DFT results

Crystal, Symmetry, Case, Theory, Remark, Result
arsenic oxytrifluoride (AsOF3), #1, -, r2SCAN, signs depend on the cell's orientation, second-harmonic coefficient (d23) -0.07 pm/V; second-harmonic coefficient (d32) -0.07 pm/V; second-harmonic coefficient (d12) -0.05 pm/V; second-harmonic coefficient (d14) 0.03 pm/V
CeB2O4Br, #2, -, r2SCAN+U, -, magnetisation 0.10 T
ordered Hg0.5Cd0.5Te, #156, -, HSE06 + spin-orbit coupling, -, undoped Seebeck coefficient (300 K) -475 μV/K; undoped Seebeck coefficient (600 K) -247 μV/K; undoped Seebeck coefficient (900 K) -171 μV/K
V4Fe3Ru2, #164, -, r2SCAN, -, Curie temperature 633 K; mean field temperature 1130 K; Curie Weiss temperature 654 K
TaV, Cmcm, -, r2SCAN, -, states at the Fermi level per eV per atom of its element (Ta 5d) 0.40; states at the Fermi level per eV per atom of its element (V 3d) 0.77
Ni15O16, #166, -, HSE06, -, sizes of the largest moments within atomic spheres (Ni) 1.88 μB
Bi10O12(SeO4)3, #5, "Va_{O} center, site 4c at 0.22 0.28 0.31, in equilibrium with the phases into which the crystal would decompose", r2SCAN with HSE06 band edges, -, formation energy with Fermi level at valence band top (charge +2) -2.26 eV
langasite-type La3Ga5HfO14, -, n-type conduction, r2SCAN + spin-orbit coupling, -, highest power factor over relaxation time (300 K) 2.7 ×10¹⁰ W/(m K² s); highest power factor over relaxation time (600 K) 7.4 ×10¹⁰ W/(m K² s); highest power factor over relaxation time (900 K) 13 ×10¹⁰ W/(m K² s)
Y8Pt3Te4S, R-3m, -, r2SCAN+rVV10, -, states at the Fermi level per eV per atom of its element (Y 4d) 0.95; states at the Fermi level per eV per atom of its element (Pt 5d) 0.090; states at the Fermi level per eV per atom of its element (Te 5s) 0.011; states at the Fermi level per eV per atom of its element (Te 5p) 0.13; states at the Fermi level per eV per atom of its element (S 3p) 0.058
SrIn2AsP, #164, -, HSE06, -, computed least direct gap 0.65 eV
fergusonite praseodymium niobate, -, -, r2SCAN, -, highest phonon frequency 837 cm-1; highest longitudinal phonon frequency at gamma 837 cm-1; mean phonon frequency 350 cm-1; Debye temperature of the mean phonon frequency 672 K; widest phonon gap 106 cm-1; zero point energy 65.1 meV/atom
"a-ZrO2 with a crystalline tungsten mononitride metal gate, interfacial oxygen 4.5 nm⁻²", -, -, r2SCAN, a learned potential made the glass; this method failed its lab check, effective work function 4.595 eV
Zr5FeSb3, #193, -, r2SCAN, -, bulk modulus 120 GPa
ScPtGaSi, #38, -, r2SCAN, -, formation energy -0.91 eV/atom
Ti3In, Pm-3m, -, r2SCAN, -, permittivity at 633 nm (ε1) -6.8; permittivity at 633 nm (ε2) 25
monoclinic hafnia, #14, N_{i}–Si_{Hf} complex, HSE06, N_i can rearrange into a lower defect, binding energy (positive if they attract) (Si_Hf(+1) + N_i(+3) + h⁺ → Si_Hf–N_i(+5)) 2.68 eV; binding energy (positive if they attract) (Si_Hf(0) + N_i(+3) → Si_Hf–N_i(+3)) 2.65 eV; binding energy (positive if they attract) (Si_Hf(0) + N_i(+2) → Si_Hf–N_i(+2)) 2.01 eV; binding energy (positive if they attract) (Si_Hf(0) + N_i(+1) → Si_Hf–N_i(+1)) 1.65 eV; binding energy (positive if they attract) (Si_Hf(0) + N_i(-1) → Si_Hf–N_i(-1)) 1.45 eV
EuGa, C2/m, -, r2SCAN, -, unscreened plasma energy of free electrons 1.73 eV; least unscreened plasma energy over polarisations 1.50 eV; lowest plasmon 12.22 eV; plasmonic quality −ε1/ε2 at 633 nm 0.10; sunlight absorbed by an opaque piece 46 %; daylight through a 10 nm film 30 %
SrAg6Zn6, Immm, -, r2SCAN, -, mean Bader charge (Sr) 1.38 e; mean Bader charge (Ag) -0.28 e; mean Bader charge (Zn) 0.05 e
SrLaON, R3m, at 600 K, r2SCAN, -, lattice thermal conductivity 2.8 W/(m K); isotopically pure lattice thermal conductivity 2.8 W/(m K); lattice thermal conductivity in 100 nm grains 2.3 W/(m K); lattice thermal diffusivity 1.3 mm²/s; isochoric heat capacity 2.22 MJ/(m³ K); heat capacity weighted anharmonic linewidth percent of frequency 7.9
Mn5Al, C2/m, -, r2SCAN, -, shear modulus 64.6 GPa; Young's modulus 150 GPa; Poisson ratio 0.16; density 5.80 g/cm³; hydrostatic bulk modulus 73.4 GPa; universal anisotropy index 0.92
BaCoPtP2, #119, -, SevenNet-l3i5 (machine-learned potential), -, lowest optical phonon at the zone centre (negative if imaginary) 18.03 cm⁻¹
C14H10Cl2Fe2O4Si, #15, -, HSE06, -, computed band gap 4.39 eV
HfCuIn, #186, -, r2SCAN, -, mean Bader charge (Hf) 1.43 e; mean Bader charge (Cu) -0.83 e; mean Bader charge (In) -0.60 e
SrCa2Te3, #71, "Li_{Sr} center, in the growth that favours it most", r2SCAN+rVV10 with HSE06 band edges, further charges may be stable, formation energy with Fermi level in mid gap 0.02 eV